DFT results

| Crystal | Space group | Functional | Result |
|---|---|---|---|
| Ir5 Pd1 V2 | Amm2, No. 38 | DFT (r2SCAN) | interband ε2 (0.5 eV) 91; interband ε2 (0.75 eV) 58; interband ε2 (1 eV) 47; interband ε2 (1.25 eV) 47; interband ε2 (1.5 eV) 53; interband ε2 (2 eV) 54 |
| In1 Mg1 Sr1 Zn2 | Imm2, No. 44 | DFT (r2SCAN) | interband ε2 (3 eV) 10; interband ε2 (5 eV) 3.6 |
| As1 Mn1 Rh1 | P-62m, No. 189 | DFT (r2SCAN) | interband ε2 (0.5 eV) 30; interband ε2 (0.75 eV) 50; interband ε2 (1 eV) 38; interband ε2 (1.25 eV) 23; interband ε2 (1.5 eV) 21; interband ε2 (2 eV) 17 |
| Al2 Ga1 Hf3 Pd1 Rh2 | Amm2, No. 38 | DFT (r2SCAN) | interband ε2 (3 eV) 16; interband ε2 (5 eV) 11 |
| Al4 Ba2 Cu1 Pt1 | Amm2, No. 38 | DFT (r2SCAN) | interband ε2 (0.5 eV) 49; interband ε2 (0.75 eV) 48; interband ε2 (1 eV) 24; interband ε2 (1.25 eV) 19; interband ε2 (1.5 eV) 14; interband ε2 (2 eV) 11 |
| B2 Co2 Mg1 | Fddd, No. 70 | DFT (r2SCAN) | interband ε2 (3 eV) 13; interband ε2 (5 eV) 8.0 |
| Al7 Au1 Sr2 | P-4m2, No. 115 | DFT (r2SCAN) | interband ε2 (3 eV) 19; interband ε2 (5 eV) 4.5 |
| Pt1 Sn4 | Ccce, No. 68 | DFT (r2SCAN) | interband ε2 (0.5 eV) 99; interband ε2 (0.75 eV) 71; interband ε2 (1 eV) 56; interband ε2 (1.25 eV) 50; interband ε2 (1.5 eV) 46; interband ε2 (2 eV) 34 |
| Ag1 Cu2 P2 Y1 | P-3m1, No. 164 | DFT (r2SCAN) | interband ε2 (3 eV) 13; interband ε2 (5 eV) 8.6 |
| LaPdAg | Pnma | DFT (r2SCAN) | interband ε2 (3 eV) 12; interband ε2 (5 eV) 7.7 |
| LaYPd4Si4 | P4/mmm | DFT (r2SCAN) | interband ε2 (3 eV) 8.0; interband ε2 (5 eV) 7.7 |
| Al2 Ba1 Mg1 Si1 | Imm2, No. 44 | DFT (r2SCAN) | interband ε2 (0.5 eV) 45; interband ε2 (0.75 eV) 26; interband ε2 (1 eV) 21; interband ε2 (1.25 eV) 21; interband ε2 (1.5 eV) 19; interband ε2 (2 eV) 22 |
| Co2 Ga1 Ni2 | R-3m, No. 166 | DFT (r2SCAN) | interband ε2 (3 eV) 12; interband ε2 (5 eV) 7.1 |
| Al4 Ir1 Pd1 | C2/m, No. 12 | DFT (r2SCAN) | interband ε2 (0.5 eV) 16; interband ε2 (0.75 eV) 17; interband ε2 (1 eV) 19; interband ε2 (1.25 eV) 16; interband ε2 (1.5 eV) 17; interband ε2 (2 eV) 18 |
| ScAuGaAl | Pmmm | DFT (r2SCAN) | interband ε2 (3 eV) 13; interband ε2 (5 eV) 9.6 |
| Pt5 Zn4 Zr1 | P4/mmm, No. 123 | DFT (r2SCAN) | interband ε2 (0.5 eV) 70; interband ε2 (0.75 eV) 34; interband ε2 (1 eV) 24; interband ε2 (1.25 eV) 22; interband ε2 (1.5 eV) 26; interband ε2 (2 eV) 18 |